Computed values

Formula & Space group & Case & Method & Remark & Result \\
\hline
Pd$_{2}$Fe$_{2}$Cr & Fmmm & - & PBEsol+DMFT & - & electronic heat capacity coefficient γ 72.65 mJ/(mol K²) \\
GaZr$_{4}$Ge & P4/mcc & - & r²SCAN & - & energy above hull 9 meV/atom; cohesive energy 5.58 eV/atom; states at Fermi level 0.74 per eV per atom; unenhanced Sommerfeld coefficient 10.50 mJ/(mol K²); density 6.95 g/cm³ \\
Bi$_{2}$Ca$_{4}$O & I4/mmm & element: O & a learned potential, harmonic, on a structure that the potential relaxed and DFT didn't & - & ratio of the lowest phonon gap's upper edge to its lower (1 if there is no gap) by a learned potential 1.04; zero-point energy by a learned potential 30.9 meV per atom; vibrational entropy at 298 K by a learned potential 247.8 J/(mol K); mean frequency of O's vibrations by a learned potential 299 cm⁻¹; root-mean-square displacement of O along one axis at 298 K by a learned potential 0.125 Å \\
PtCuMoTa & Pmmm & - & PBEsol & - & lowest optical phonon at the zone centre (negative if imaginary) 111.9 cm⁻¹; mean linear thermal expansion coefficient at 300 K 8.068 10⁻⁶/K; mean Grüneisen parameter at 300 K 2.153; heat capacity at constant pressure at 300 K 99.36 J/(mol K); entropy at 298.15 K 145.28 J/(mol K) \\
Ga$_{6}$La$_{4}$O$_{15}$ & Ima2 & - & r²SCAN & - & isochoric heat capacity (50 K) 95 J/(mol K); isochoric heat capacity (100 K) 228 J/(mol K); isochoric heat capacity (200 K) 398 J/(mol K); isochoric heat capacity (298 K) 488 J/(mol K); isochoric heat capacity (600 K) 580 J/(mol K); isochoric heat capacity (1000 K) 608 J/(mol K) \\
AlZn$_{2}$Au$_{4}$Y & R-3m & - & r²SCAN & - & energy above hull 55 meV/atom; cohesive energy 3.54 eV/atom; states at Fermi level 0.31 per eV per atom; unenhanced Sommerfeld coefficient 5.92 mJ/(mol K²); density 11.88 g/cm³; formation energy with spin-orbit coupling -0.517 eV/atom \\
Au$_{2}$Nb & P6/mmm & - & PBEsol+DMFT & - & electronic heat capacity coefficient γ 2.388 mJ/(mol K²) \\
Pt$_{6}$Y$_{2}$B & R-3m & - & r²SCAN & - & energy above hull 0.0 meV/atom; cohesive energy 6.44 eV/atom; states at Fermi level 0.21 per eV per atom; unenhanced Sommerfeld coefficient 4.50 mJ/(mol K²); density 15.33 g/cm³; formation energy with spin-orbit coupling -1.003 eV/atom \\
ZrCoGa & P-62m & (10-10) surface, 7.9 Å film & PBEsol+DMFT & - & electronic heat capacity coefficient γ 10.407 mJ/(mol K²) \\
Zn$_{4}$CuPd$_{3}$La$_{2}$ & P-4m2 & - & r²SCAN & - & energy above hull 43 meV/atom; cohesive energy 3.56 eV/atom; states at Fermi level 0.54 per eV per atom; unenhanced Sommerfeld coefficient 12.8 mJ/(mol K²); density 8.00 g/cm³ \\
BaAgGa2Ge & Imm2 & - & r²SCAN & - & energy above hull 28 meV/atom; cohesive energy 3.32 eV/atom; states at Fermi level 0.28 per eV per atom; unenhanced Sommerfeld coefficient 3.35 mJ/(mol K²); density 6.68 g/cm³ \\
B2 NiMn & Pm-3m & - & r²SCAN & - & isochoric heat capacity (50 K) 6.8 J/(mol K); isochoric heat capacity (100 K) 25.4 J/(mol K); isochoric heat capacity (200 K) 41.4 J/(mol K); isochoric heat capacity (298 K) 45.8 J/(mol K); isochoric heat capacity (600 K) 48.8 J/(mol K); isochoric heat capacity (1000 K) 49.4 J/(mol K) \\
Al$_{2}$ZnSeS$_{3}$ & P1 & - & r²SCAN & - & isochoric heat capacity (50 K) 35.0 J/(mol K); isochoric heat capacity (100 K) 79.8 J/(mol K); isochoric heat capacity (200 K) 130.9 J/(mol K); isochoric heat capacity (298 K) 151.2 J/(mol K); isochoric heat capacity (600 K) 168.0 J/(mol K); isochoric heat capacity (1000 K) 172.2 J/(mol K) \\
Sr2AuAl4Si3 & P-4m2 & - & r²SCAN & - & energy above hull 111 meV/atom; cohesive energy 3.91 eV/atom; states at Fermi level 0.26 per eV per atom; unenhanced Sommerfeld coefficient 6.2 mJ/(mol K²); density 4.53 g/cm³; formation energy with spin-orbit coupling -0.375 eV/atom \\
Pd$_{3}$Se$_{4}$ & C2/m & - & r²SCAN & - & energy above hull 46 meV/atom; cohesive energy 3.52 eV/atom; states at Fermi level 0.41 per eV per atom; unenhanced Sommerfeld coefficient 6.79 mJ/(mol K²); density 7.65 g/cm³ \\
V$_{3}$S$_{2}$ & I4/mmm & - & r2SCAN+rVV10 & - & energy above hull 211 meV/atom; cohesive energy 5.05 eV/atom; states at Fermi level 0.61 per eV per atom; unenhanced Sommerfeld coefficient 7.15 mJ/(mol K²); density 4.83 g/cm³ \\
Ga$_{2}$CoFe$_{5}$ & Pbam & - & r²SCAN & - & energy above hull 24 meV/atom; cohesive energy 4.35 eV/atom; states at Fermi level 0.37 per eV per atom; unenhanced Sommerfeld coefficient 7.04 mJ/(mol K²); density 8.21 g/cm³ \\
Al$_{6}$Cu$_{2}$Mo$_{3}$Nb & P3m1 & - & PBEsol+DMFT & - & electronic heat capacity coefficient γ 15.64 mJ/(mol K²) \\
a-B$_{0.663}$C$_{0.337}$:H (17 at.% H, mass density 2.052 g cm⁻³) & - & - & r2SCAN+rVV10 & a learned potential made the glass & vibrational entropy at 300 K 0.800 k_B per atom; zero-point energy 157 meV/atom \\
PdV$_{6}$As & Pm-3 & - & r²SCAN & - & energy above hull 54 meV/atom; cohesive energy 4.67 eV/atom; states at Fermi level 0.92 per eV per atom; unenhanced Sommerfeld coefficient 17.28 mJ/(mol K²); density 7.51 g/cm³ \\
amorphous Ni66B15P11Si8 & - & - & r²SCAN & a learned potential made the glass & vibrational entropy at 300 K 3.03 k_B per atom; zero-point energy 49.2 meV/atom \\
V$_{3}$S$_{3}$SeTe$_{2}$ & Cm & in the unit cell of Mo$_{3}$S$_{3}$SeTe$_{2}$ & PBEsol+DMFT & - & electronic heat capacity coefficient γ 43.551 mJ/(mol K²) \\
GaSnO$_{4}$B & Pnma & - & r²SCAN & - & vibrational entropy (50 K) 8.4 J/(mol K); vibrational entropy (100 K) 30.8 J/(mol K); vibrational entropy (200 K) 79.8 J/(mol K); vibrational entropy (298 K) 121.8 J/(mol K); vibrational entropy (600 K) 217.7 J/(mol K); vibrational entropy (1000 K) 298.9 J/(mol K) \\
Ca2LaGaN & P4/mmm & - & r²SCAN & - & energy above hull 14 meV/atom; cohesive energy 3.99 eV/atom; states at Fermi level 0.72 per eV per atom; unenhanced Sommerfeld coefficient 8.50 mJ/(mol K²); density 4.22 g/cm³ \\
Ag$_{5}$Rh$_{2}$Ba$_{12}$ & C2/m & - & r²SCAN & - & energy above hull 44 meV/atom; cohesive energy 2.81 eV/atom; states at Fermi level 0.65 per eV per atom; unenhanced Sommerfeld coefficient 29.1 mJ/(mol K²); density 4.71 g/cm³ \\
Ta3MnB3 & Cmcm & - & r2SCAN+DMFT at 600 K with a fixed double counting & - & magnetic ions' share of the states at the poorer edge of the gap by DMFT, taken as 0 if there is no gap or a wide band sets it 0.00 %; electronic heat capacity coefficient by DMFT 16.24 mJ/(mol K²) \\
C3H9AlO9 & R-3 & - & r2SCAN+rVV10 & - & vibrational entropy (50 K) 26 J/(mol K); vibrational entropy (100 K) 79 J/(mol K); vibrational entropy (200 K) 183 J/(mol K); vibrational entropy (298 K) 271 J/(mol K); vibrational entropy (600 K) 484 J/(mol K); vibrational entropy (1000 K) 691 J/(mol K) \\
Cu$_{3}$VP$_{4}$O$_{16}$ & Pm & - & r²SCAN & - & energy above hull 86 meV/atom; cohesive energy 5.01 eV/atom; states at Fermi level 0.07 per eV per atom; unenhanced Sommerfeld coefficient 3.8 mJ/(mol K²); density 3.87 g/cm³ \\
BaSr3Sn2 & Pmc21 & - & r²SCAN & - & vibrational entropy (50 K) 60.6 J/(mol K); vibrational entropy (100 K) 139.2 J/(mol K); vibrational entropy (200 K) 235.8 J/(mol K); vibrational entropy (298 K) 294.0 J/(mol K); vibrational entropy (600 K) 397.8 J/(mol K); vibrational entropy (1000 K) 474.0 J/(mol K) \\
ScNi$_{2}$Te$_{3}$ & P2$_{1}$/m & - & r2SCAN+rVV10 & - & energy above hull 100 meV/atom; cohesive energy 4.20 eV/atom; states at Fermi level 0.66 per eV per atom; unenhanced Sommerfeld coefficient 9.36 mJ/(mol K²); density 6.31 g/cm³; formation energy with spin-orbit coupling -0.600 eV/atom \\
AlV$_{2}$Nb & Fm-3m & - & r²SCAN & - & isochoric heat capacity (50 K) 11.2 J/(mol K); isochoric heat capacity (100 K) 44.4 J/(mol K); isochoric heat capacity (200 K) 78.8 J/(mol K); isochoric heat capacity (298 K) 89.2 J/(mol K); isochoric heat capacity (600 K) 97.2 J/(mol K); isochoric heat capacity (1000 K) 98.8 J/(mol K) \\
In$_{7}$Ni$_{2}$La$_{3}$ & Cmmm & - & a learned potential, harmonic, on a structure that the potential relaxed and DFT didn't & - & ratio of the lowest phonon gap's upper edge to its lower (1 if there is no gap) by a learned potential 1.03; zero-point energy by a learned potential 21.1 meV per atom; vibrational entropy at 298 K by a learned potential 520 J/(mol K) \\